{"compound": "monoclinic Li₂ZnSc₂Se₄S", "space_group": "Cm", "method": "PBEsol", "conventional cell volume (Z = 2) [Å³]": 485.4}
{"compound": "orthorhombic Y₃AgGa", "space_group": "Cmcm", "method": "r2SCAN", "conventional cell volume (Z = 4) [Å³]": 511.6}
{"compound": "rhombohedral Au₂Cu₃", "space_group": "R3̄m", "method": "PET-OMAD-S (machine-learned potential)", "conventional cell volume (hexagonal axes) [Å³]": 209.4, "number of formula units Z": 3}
{"compound": "triclinic C₆H₆N₂O₅", "space_group": "P1̄", "method": "r2SCAN+rVV10", "conventional cell volume (Z = 2) [Å³]": 342.8}
{"compound": "orthorhombic LaCo₃B", "space_group": "Imma", "method": "r2SCAN", "conventional cell volume [Å³]": 294.0, "number of formula units Z": 4, "volume per atom [Å³]": 14.70}
{"compound": "tetragonal Ca₂PtNiGe₂", "space_group": "P4̄m2", "method": "PET-OMat-S (machine-learned potential)", "conventional cell volume (Z = 1) [Å³]": 123.2}
{"compound": "tetragonal NaGaTe₂", "space_group": "P4/mmm", "method": "MACE-MPA-0 (machine-learned potential)", "conventional cell volume (Z = 1) [Å³]": 113.5, "volume per atom [Å³]": 28.37}
{"compound": "rhombohedral La₅P₃Te", "space_group": "R3m", "method": "HSE06", "conventional cell volume (hexagonal axes) [Å³]": 845.9, "number of formula units Z": 3}
{"compound": "Rh2O3", "space_group": "R-3c", "method": "HSE06", "conventional cell volume (hexagonal axes, Z = 6) [Å³]": 312.3}
{"compound": "rhombohedral Fe₂Co₂Ge", "space_group": "R3̄m", "method": "r2SCAN", "conventional cell volume (hexagonal axes) [Å³]": 345.0, "number of atoms in the cell": 30, "volume per atom [Å³]": 11.50}
{"compound": "Na2CePuBr8", "space_group": "P2/m", "method": "r2SCAN+U", "conventional cell volume [Å³]": 415.2, "number of formula units Z": 1}
{"compound": "orthorhombic PrPt", "space_group": "Pnma", "method": "rVV10", "conventional cell volume [Å³]": 204.3, "number of formula units Z": 4}